Simulation summary

r2SCAN+rVV10 shifted to the HSE06 gap run on ZrTl₃Sb₃S₈ (R-3m, no. 166) finished: computed E_onset − Eg = 0.57 eV, direct-transition absorption onset at α = 10 × 10⁴ cm⁻¹ = 1.93 eV, α at 589 nm (direct transitions only) = 24 per μm, ideal solar cell efficiency for a 0.5 μm thick absorber with direct absorption only = 17.9 %
r2SCAN+rVV10 run on CuBSe₂ (110) [I-42d]/Ba₃W₂O₉ (01-12) [R-3c] finished: work of separation = 0.61 J/m², shortest distance across the interface = 1.41 Å, potential step due to the interface dipole = 2.10 eV
r²SCAN run on Zn₆Cu₆Sc (Immm, no. 71) finished: interband ε2 at 3 eV = 10, interband ε2 at 5 eV = 5.7
r2SCAN+U run on Fe2O(PO4) (C2/c) finished: number of 3d electrons per iron atom in filled states = 5.9, DOS-weighted average of E − E_VBM over occupied Fe 3d states = -5.58 eV, number of 3p electrons per phosphorus atom in filled states = 1.0, DOS-weighted average of E − E_VBM over occupied P 3p states = -7.46 eV, number of 2p electrons per oxygen atom in filled states = 5.2, DOS-weighted average of E − E_VBM over occupied O 2p states = -4.93 eV
r2SCAN+rVV10 run on Cs2ZnSnTe4 (Fddd) finished: enthalpy of formation = -0.80 eV/atom
mBEEF run on IrSrBN (P4/nmm, no. 129) finished: average DOS within approximately ±0.4 eV of the Fermi level = 0.411 states/eV per atom
HSE run on CaSi7N10 (Pc) finished: computed band gap = 5.10 eV
HSE run on MoTi₄ (R-3m, no. 166) finished: computed band gap = 0.00 eV
r²SCAN run on VTiSrO₅ (C2/c, no. 15), (001) facet, top layer O, then Ti finished: E_vac − EF = 6.27 eV
r2SCAN+rVV10 run on Sr₈Sb₅Te (I-4, no. 82) finished: PDOS(EF) of strontium 4d orbitals per eV per atom of Sr = 0.21, PDOS(EF) of antimony 5s orbitals per eV per atom of Sb = 0.004, PDOS(EF) of antimony 5p orbitals per eV per atom of Sb = 1.06, PDOS(EF) of tellurium 5s orbitals per eV per atom of Te = 0.004, PDOS(EF) of tellurium 5p orbitals per eV per atom of Te = 0.12
r2SCAN+U run on InNiLa₂O₆ (P2₁/c, no. 14) finished: Curie point Tc = 41 K, magnetic transition temperature from mean-field theory (MFT) = 51 K, paramagnetic Curie temperature θp = 51 K, energy span of the magnon dispersion = 42 meV, spin-wave stiffness coefficient = 146 meV Å², Aex = 0.46 pJ/m
HSE run on Cr2VNb2N5 (P-1), P-1 order finished: average DOS within approximately ±0.4 eV of the Fermi level = 0.118 states/eV per atom, spin polarisation of the electronic states near the Fermi level = -35.86 %, highest spin magnetic moment among all atomic sites = 2.588 μ_B
PET-OMat-S (machine-learned potential) run on Ni₂PtCo (I-4m2, no. 119) finished: cell volume per atom = 12.1 Å³ per atom
HSE06+SOC run on CdO (F-43m), holes finished: Seebeck coefficient α for a doping density of 1e+18/cm³ at room temperature = 663 μV K⁻¹, Seebeck coefficient α for a doping density of 1e+19/cm³ at room temperature = 466 μV K⁻¹, Seebeck coefficient α for a doping density of 1e+20/cm³ at room temperature = 273 μV K⁻¹, Seebeck coefficient α for a doping density of 1e+21/cm³ at room temperature = 104 μV K⁻¹
r2SCAN+SOC run on AlRhRuTi (F-43m, no. 216) (remark: The undoped crystal's own electrons and holes change the coefficient by 10 μV/K or more up to 10¹⁹ per cm³ at 300 K, up to 10²⁰ at 600 K and up to 10²⁰ at 900 K, and the second set's often at heavier doping and lower temperature too. Those values, of which some even have their sign reversed, hang on the gap, and on giving electrons and holes the same relaxation time. HSE06 gives these bands a gap of 0.45 eV) finished: intrinsic conductivity normalised by the relaxation time τ at room temperature = 1.8 ×10¹⁸ per Ω m s, intrinsic conductivity normalised by the relaxation time τ at 600 K = 7.8 ×10¹⁸ per Ω m s, intrinsic conductivity normalised by the relaxation time τ at 900 K = 16 ×10¹⁸ per Ω m s
r²SCAN run on Al₂Cs₂As₂S (C2/m, no. 12), under 4 GPa pressure finished: minimum optical phonon frequency ω_min at the Γ point (imaginary modes negative) = 61.85 cm-1